Calculated properties

With r2SCAN, we obtain for Mg3Ga4Al4 in Immm, orthorhombic a calculated band gap of 0.00 eV. With r2SCAN, we obtain for TaNb2Si2 in P4/mbm, tetragonal (+0.8% (110) biaxial strain) a lattice constant a of 6.716 Å, a lattice constant c of 3.531 Å, a density of 8.819 g/cm³, a mean distance to the nearest neighbour of 2.536 Å, a shortest distance from Si to its first shell of neighbours of 2.413 Å and a longest distance from Si to its first shell of neighbours of 2.698 Å. With r2SCAN, we obtain for In2AlGaAs2Sb2 in Pm, monoclinic a calculated band gap of 0.26 eV. Calculations on a (0001)-oriented Ta6Ga5 surface in P63/mmc, hexagonal with r2SCAN yield a surface energy of 2.23 J/m2. Calculations on Ru2Rh4In5Ga in I4mm (+3% uniaxial strain along [110]) with HSE06 yield a volume of 16.0 Å³/atom. Calculations on CaHfRh in P4/nmm with r2SCAN yield a quadrupole coupling size (Hf) of 1215 MHz, a highest NQR line (Hf) of 260 MHz, a field gradient Vzz (Rh) of -5.45 ×10²¹ V/m² and a field gradient's asymmetry (Rh) of 0.00. Calculations on PtAg in R-3m, rhombohedral (+1% (0001) biaxial strain) with rSCAN yield a density of states within about 0.2 eV of the Fermi level of 0.663 states/eV per atom and a mean Fermi velocity of 5.431 10⁵ m/s. Calculations on SrPdAg4 in P-6m2, hexagonal (-2% (10-10) biaxial strain) with r2SCAN (remark: without LO-TO splitting) yield a highest zone-center phonon frequency of 211 cm-1. Calculations on KCa2AcTe4 in P2/m, monoclinic with r²SCAN+rVV10 yield a mean electron effective mass of 0.43 m_e. Calculations on Sr3IrN3 in P63/m, hexagonal with r2SCAN yield an electrons outside the atoms per formula unit of 0.05. Calculations on TaNbC2 in P-3m1, trigonal (pressure: 4 GPa) with PBEsol yield a volume of 12.7 Å³/atom. With HISS+SOC, we obtain for Hg2SeTe in P3m1 (on the lattice of Cd2SeTe) (remark: doubtful: the k-points may have missed a band edge, or a crossing of bands) a calculated band gap of 0.34 eV.